DFT results

Within r2SCAN+rVV10, CuGeS3 in No. 11 (temp. 600 K) (remark: metallic, and in good metals electrons carry most of the heat; the lattice part leaves out scattering by electrons, so may be too high) is found to have a κ_L,a of 2.2 W/(m K), a phonon thermal conductivity along b of 5.8 W/(m K) and a c-axis phonon thermal conductivity k_ph of 0.48 W/(m K). kyawthuite (bismuth antimonate) (temp. 600 K) was studied in r2SCAN, where its κ_L,a equals 2.9 W/(m K), its phonon thermal conductivity along b equals 2.0 W/(m K) and its c-axis phonon thermal conductivity k_ph equals 3.1 W/(m K). Within r2SCAN+rVV10, Mn3PS8 in No. 166 (temp. 300 K) is found to have a lattice thermal conductivity κ_L of 32 W/(m K), a κ_L (isotopically pure) of 32 W/(m K), a lattice thermal conductivity including grain-boundary scattering (100 nm grains) of 17 W/(m K), a thermal diffusivity of the lattice of 16 mm²/s, a C_V/V of 1.96 MJ/(m³ K) and a mode-heat-capacity-weighted average anharmonic linewidth as a percentage of frequency of 0.36. Within r2SCAN+U, MnZr(BO3)2 in No. 148 (temp. 600 K) is found to have a κ_L,a of 3.8 W/(m K), a phonon thermal conductivity along b of 3.8 W/(m K) and a c-axis phonon thermal conductivity k_ph of 2.7 W/(m K). AgScSi2O6 in C2/c (at 600 K) was studied in r2SCAN, where its κ_L,a equals 1.6 W/(m K), its phonon thermal conductivity along b equals 1.5 W/(m K) and its c-axis phonon thermal conductivity k_ph equals 2.9 W/(m K). Within r2SCAN, Mg2VN3 in Cmc21 (at 300 K) is found to have a lattice thermal conductivity κ_L of 35 W/(m K), a κ_L (isotopically pure) of 36 W/(m K), a lattice thermal conductivity including grain-boundary scattering (100 nm grains) of 19 W/(m K), a thermal diffusivity of the lattice of 14 mm²/s, a C_V/V of 2.40 MJ/(m³ K) and a mode-heat-capacity-weighted average anharmonic linewidth as a percentage of frequency of 0.78. α-diterbium trisulfide (temp. 300 K) was studied in r2SCAN, where its κ_L,a equals 2.1 W/(m K), its phonon thermal conductivity along b equals 4.0 W/(m K) and its c-axis phonon thermal conductivity k_ph equals 1.7 W/(m K). β-manganese(II) tetraborate (temp. 300 K) was studied in r2SCAN+U, where its κ_L,a equals 23 W/(m K), its phonon thermal conductivity along b equals 25 W/(m K) and its c-axis phonon thermal conductivity k_ph equals 25 W/(m K). Within r2SCAN+U, LiMnFeO4 in No. 74 (temp. 300 K) is found to have a lattice thermal conductivity κ_L of 20 W/(m K), a κ_L (isotopically pure) of 20 W/(m K), a lattice thermal conductivity including grain-boundary scattering (100 nm grains) of 9.8 W/(m K), a thermal diffusivity of the lattice of 6.6 mm²/s, a C_V/V of 2.98 MJ/(m³ K) and a mode-heat-capacity-weighted average anharmonic linewidth as a percentage of frequency of 1.1. Within r2SCAN, SrCu2(TeO3)2Cl2 in No. 4 (temp. 300 K) is found to have a lattice thermal conductivity κ_L of 1.5 W/(m K), a κ_L (isotopically pure) of 1.5 W/(m K), a lattice thermal conductivity including grain-boundary scattering (100 nm grains) of 1.2 W/(m K), a thermal diffusivity of the lattice of 0.73 mm²/s, a C_V/V of 2.05 MJ/(m³ K) and a mode-heat-capacity-weighted average anharmonic linewidth as a percentage of frequency of 2.4. Within r2SCAN, ErCu3O2(SeO3)2Cl in No. 59 (temp. 300 K) is found to have a κ_L,a of 1.5 W/(m K), a phonon thermal conductivity along b of 1.7 W/(m K) and a c-axis phonon thermal conductivity k_ph of 1.0 W/(m K). PtSiSb in No. 14 (temp. 300 K) was studied in r2SCAN, where its lattice thermal conductivity κ_L equals 21 W/(m K), its κ_L (isotopically pure) equals 21 W/(m K), its lattice thermal conductivity including grain-boundary scattering (100 nm grains) equals 9.1 W/(m K), its thermal diffusivity of the lattice equals 11 mm²/s, its C_V/V equals 1.92 MJ/(m³ K) and its mode-heat-capacity-weighted average anharmonic linewidth as a percentage of frequency equals 0.50. Within r2SCAN, SrGe(BO3)2 in No. 148 (temp. 300 K) is found to have a lattice thermal conductivity κ_L of 9.8 W/(m K), a κ_L (isotopically pure) of 9.9 W/(m K), a lattice thermal conductivity including grain-boundary scattering (100 nm grains) of 6.1 W/(m K), a thermal diffusivity of the lattice of 4.1 mm²/s, a C_V/V of 2.38 MJ/(m³ K) and a mode-heat-capacity-weighted average anharmonic linewidth as a percentage of frequency of 1.3. Within r2SCAN+U, Sr4CoNbO8 in No. 65 (temp. 600 K) is found to have a lattice thermal conductivity κ_L of 3.4 W/(m K), a κ_L (isotopically pure) of 3.4 W/(m K), a lattice thermal conductivity including grain-boundary scattering (100 nm grains) of 2.7 W/(m K), a thermal diffusivity of the lattice of 1.2 mm²/s, a C_V/V of 2.90 MJ/(m³ K) and a mode-heat-capacity-weighted average anharmonic linewidth as a percentage of frequency of 4.4. Within r2SCAN, O3-type sodium thiochromite (temp. 300 K) is found to have a κ_L,a of 12 W/(m K), a phonon thermal conductivity along b of 12 W/(m K) and a c-axis phonon thermal conductivity k_ph of 4.0 W/(m K). Zn2Fe3RhO8 in No. 166 (temp. 300 K) was studied in r2SCAN+U, where its lattice thermal conductivity κ_L equals 21 W/(m K), its κ_L (isotopically pure) equals 22 W/(m K), its lattice thermal conductivity including grain-boundary scattering (100 nm grains) equals 9.1 W/(m K), its thermal diffusivity of the lattice equals 7.3 mm²/s, its C_V/V equals 2.94 MJ/(m³ K) and its mode-heat-capacity-weighted average anharmonic linewidth as a percentage of frequency equals 1.3. Within r2SCAN, Ca3GaP3 in No. 64 (temp. 600 K) is found to have a κ_L,a of 1.5 W/(m K), a phonon thermal conductivity along b of 1.5 W/(m K) and a c-axis phonon thermal conductivity k_ph of 1.7 W/(m K). W3MoTe2Se6 in No. 187 (temp. 300 K) was studied in r2SCAN+rVV10, where its κ_L,a equals 44 W/(m K), its phonon thermal conductivity along b equals 44 W/(m K) and its c-axis phonon thermal conductivity k_ph equals 1.6 W/(m K). SnF4 in I41/a (at 300 K) was studied in r2SCAN, where its κ_L,a equals 3.8 W/(m K), its phonon thermal conductivity along b equals 3.8 W/(m K) and its c-axis phonon thermal conductivity k_ph equals 5.2 W/(m K). Within r2SCAN, w-BN in P63mc (at 300 K) is found to have a lattice thermal conductivity κ_L of 660 W/(m K), a κ_L (isotopically pure) of 1300 W/(m K), a lattice thermal conductivity including grain-boundary scattering (100 nm grains) of 190 W/(m K), a thermal diffusivity of the lattice of 290 mm²/s, a C_V/V of 2.26 MJ/(m³ K) and a mode-heat-capacity-weighted average anharmonic linewidth as a percentage of frequency of 0.045. Measurements on BN (phase not stated) find a thermal conductivity of 60 W/(m K) (ceramic, 298 to 373 K). Li2TaNbO6 in No. 146 (temp. 600 K) was studied in r2SCAN, where its κ_L,a equals 2.4 W/(m K), its phonon thermal conductivity along b equals 2.4 W/(m K) and its c-axis phonon thermal conductivity k_ph equals 3.1 W/(m K). Sc3InS6 in No. 146 (temp. 600 K) was studied in r2SCAN, where its lattice thermal conductivity κ_L equals 1.6 W/(m K), its κ_L (isotopically pure) equals 1.6 W/(m K), its lattice thermal conductivity including grain-boundary scattering (100 nm grains) equals 1.3 W/(m K), its thermal diffusivity of the lattice equals 0.84 mm²/s, its C_V/V equals 1.88 MJ/(m³ K) and its mode-heat-capacity-weighted average anharmonic linewidth as a percentage of frequency equals 5.1. Al2SeS2 in No. 12 (temp. 300 K) was studied in r2SCAN+rVV10, where its lattice thermal conductivity κ_L equals 4.4 W/(m K), its κ_L (isotopically pure) equals 4.5 W/(m K), its lattice thermal conductivity including grain-boundary scattering (100 nm grains) equals 3.5 W/(m K), its thermal diffusivity of the lattice equals 2.6 mm²/s, its C_V/V equals 1.69 MJ/(m³ K) and its mode-heat-capacity-weighted average anharmonic linewidth as a percentage of frequency equals 2.2. Within r2SCAN+rVV10, Mn2CrSe6 in No. 12 (temp. 600 K) (remark: metallic, and in good metals electrons carry most of the heat; the lattice part leaves out scattering by electrons, so may be too high) is found to have a κ_L,a of 3.9 W/(m K), a phonon thermal conductivity along b of 8.4 W/(m K) and a c-axis phonon thermal conductivity k_ph of 3.3 W/(m K). Within r2SCAN, Sr3ZnON2 in P4/mmm (at 600 K) is found to have a κ_L,a of 2.7 W/(m K), a phonon thermal conductivity along b of 2.7 W/(m K) and a c-axis phonon thermal conductivity k_ph of 2.7 W/(m K). Within r2SCAN+rVV10, Ba2Ca2BiPO in No. 107 (temp. 300 K) is found to have a lattice thermal conductivity κ_L of 2.8 W/(m K), a κ_L (isotopically pure) of 2.8 W/(m K), a lattice thermal conductivity including grain-boundary scattering (100 nm grains) of 1.8 W/(m K), a thermal diffusivity of the lattice of 2.0 mm²/s, a C_V/V of 1.38 MJ/(m³ K) and a mode-heat-capacity-weighted average anharmonic linewidth as a percentage of frequency of 2.4. Within r2SCAN+rVV10, Ca2LaInSe4 in No. 10 (temp. 600 K) (remark: These force constants put the top of the spectrum at 230 cm⁻¹, where frozen waves give 243, so the fit is doubtful) is found to have a κ_L,a of 1.0 W/(m K), a phonon thermal conductivity along b of 1.1 W/(m K) and a c-axis phonon thermal conductivity k_ph of 0.87 W/(m K). GeSiTe3 in P-31m (at 300 K) was studied in r2SCAN+rVV10 (remark: metallic, and in good metals electrons carry most of the heat; the lattice part leaves out scattering by electrons, so may be too high), where its lattice thermal conductivity κ_L equals 2.3 W/(m K), its κ_L (isotopically pure) equals 2.3 W/(m K), its lattice thermal conductivity including grain-boundary scattering (100 nm grains) equals 1.7 W/(m K), its thermal diffusivity of the lattice equals 1.7 mm²/s, its C_V/V equals 1.35 MJ/(m³ K) and its mode-heat-capacity-weighted average anharmonic linewidth as a percentage of frequency equals 2.0. Within r2SCAN+rVV10, CoCrSe2 in No. 25 (temp. 600 K) (remark: metallic, and in good metals electrons carry most of the heat; the lattice part leaves out scattering by electrons, so may be too high) is found to have a lattice thermal conductivity κ_L of 4.1 W/(m K), a κ_L (isotopically pure) of 4.2 W/(m K), a lattice thermal conductivity including grain-boundary scattering (100 nm grains) of 2.8 W/(m K), a thermal diffusivity of the lattice of 2.1 mm²/s, a C_V/V of 1.97 MJ/(m³ K) and a mode-heat-capacity-weighted average anharmonic linewidth as a percentage of frequency of 2.7. ZnBe3Te4 in No. 215 (temp. 300 K) was studied in r2SCAN, where its lattice thermal conductivity κ_L equals 24 W/(m K), its κ_L (isotopically pure) equals 28 W/(m K), its lattice thermal conductivity including grain-boundary scattering (100 nm grains) equals 9.9 W/(m K), its thermal diffusivity of the lattice equals 16 mm²/s, its C_V/V equals 1.50 MJ/(m³ K) and its mode-heat-capacity-weighted average anharmonic linewidth as a percentage of frequency equals 0.46. Within r2SCAN+U, SrCoGe2O6 in C2/c (at 300 K) is found to have a κ_L,a of 5.1 W/(m K), a phonon thermal conductivity along b of 4.2 W/(m K) and a c-axis phonon thermal conductivity k_ph of 5.3 W/(m K). Within r2SCAN, CaMg5As4 in No. 164 (temp. 300 K) is found to have a κ_L,a of 2.3 W/(m K), a phonon thermal conductivity along b of 2.3 W/(m K) and a c-axis phonon thermal conductivity k_ph of 2.1 W/(m K).